* Cd5ZnSSe5 (P3m1): SevenNet-0 (machine-learned potential) (remark: without LO-TO splitting) highest optical phonon frequency at Γ 254 cm^-1
* LaYInSn (Amm2): r²SCAN (remark: metallic, and in good metals electrons carry most of the heat) K/G 1.73, longitudinal wave speed cL 4.10 km s⁻¹, S-wave velocity VS 2.34 km s⁻¹, vm 2.60 km s⁻¹, θD 248 K, minimum lattice contribution to the thermal conductivity 0.50 W/m-K
* La2Co2AlSi (P4mm): HISS volume per atom 20.8 Å³/atom
* NbAg2Cu (P4/mmm): HSE density of states within about 0.2 eV of the Fermi energy 0.301 states/eV per atom, DOS spin polarization near EF -17.19 %, maximum local spin moment 2.033 Bohr magnetons
* UNpNiOs (F-43m), 189Os Mössbauer spectrum: r²SCAN isomer shift δ at the Os site referred to the iridium-189 source -1.02 mm/s
* Bi10Mo3O24 (C2), mobile electrons: HSE06 with spin–orbit coupling absolute Seebeck coefficient S(T = 300 K) at doping level N = 1e+18 cm⁻³ -624 uV/K, absolute Seebeck coefficient S(T = 300 K) at doping level N = 1e+19 cm⁻³ -426 uV/K, absolute Seebeck coefficient S(T = 300 K) at doping level N = 1e+20 cm⁻³ -236 uV/K, absolute Seebeck coefficient S(T = 300 K) at doping level N = 1e+21 cm⁻³ -77 uV/K
* Tl3TaSe4 (I-43m), mobile electrons: r²SCAN with spin–orbit coupling max. power factor/τ (Seebeck magnitude ≥ 100 μV/K, T = 300 K) 5.4 ×10¹⁰ W/(m K² s)
* Na3LiMn2O6 (C2/m): r²SCAN+U C44 69.3 GPa, C55 70.5 GPa, C66 99.4 GPa, C15 -8.7 GPa, C25 13.0 GPa, C35 3.0 GPa
* MgCu2SiS4 (I-42m): GGA-PBEsol lowest q = 0 optical phonon frequency ν_opt (minus sign if imaginary) 83.01 cm^-1, direction-averaged optical dielectric constant 6.944, direction-averaged lattice contribution to the thermal conductivity at 300 K 6.275 W/m-K, κL (⊥ c, 300 K) 6.668 W/m-K, lattice thermal conductivity parallel to c (300 K) 5.487 W/m-K, direction-averaged lattice contribution to the thermal conductivity at 300 K with every element isotopically pure 6.323 W/m-K
* KCaI2Br (Cmcm): vdW-DF-C09 me* 0.62 m0
* KTaO3/CaSnO3 on KNbO3(001): a dielectric-dependent hybrid with spin–orbit coupling (remark: this method failed a lab check: barrier for electrons) electron barrier from the first layer into the second layer 0.418 eV
* Y2PtCu (Pmc21): r²SCAN C11 131 GPa, C12 81.7 GPa, C13 74.1 GPa, C22 129 GPa, C23 68.5 GPa, C33 120 GPa
* CuMnO2 (C2/m): Boltzmann equation in the hybrid HSE06 proportion of lattice thermal conductivity due to interband phonon tunnelling at 300 K (Boltzmann transport, HSE06) 0.53 %, HSE06-BTE average phonon linewidth normalized by frequency at 300 K 1.67 %
* AgTeO4 (Pca21): HSE calculated bandgap 1.66 eV
* Co3TeO6 (R3): PBEsol+DMFT (remark: not the ground state) long-time d-shell moment in the paramagnet (maximum over sites) 2.859 Bohr magnetons, largest instantaneous d-shell moment m_inst 2.889 Bohr magnetons
* HfTaB2 (Amm2): r²SCAN lightness (L*) 75, a* coordinate in CIELAB color space 0.00, yellowness (b*) 7, CIELAB chroma 7